Calculated properties

C12H10Na2O6P2 (space group C2/c, monoclinic) | r2SCAN+rVV10 | hydrostatic pressure coefficient of the energy gap: -87.9 meV/GPa | theoretical derivative of the band gap with respect to ln V: 1.69 eV | theoretical volume deformation potential of the minimum direct band gap: 1.25 eV | bulk modulus B: 19.3 GPa
BaSn(PO4)2 (space group P-3, trigonal) | DFT-r2SCAN | hydrostatic pressure coefficient of the energy gap: 56.1 meV/GPa | theoretical derivative of the band gap with respect to ln V: -3.01 eV | theoretical volume deformation potential of the minimum direct band gap: -3.04 eV | bulk modulus B: 53.6 GPa
aluminum monotelluride (space group P-3m1, trigonal) | r2SCAN+rVV10 | hydrostatic pressure coefficient of the energy gap: -322 meV/GPa | theoretical derivative of the band gap with respect to ln V: 6.67 eV | theoretical volume deformation potential of the minimum direct band gap: 1.32 eV | bulk modulus B: 20.7 GPa
BaSrF4 (space group R-3m, rhombohedral) | DFT-r2SCAN | hydrostatic pressure coefficient of the energy gap: 73.3 meV/GPa | theoretical derivative of the band gap with respect to ln V: -4.90 eV | theoretical volume deformation potential of the minimum direct band gap: -4.86 eV | bulk modulus B: 66.9 GPa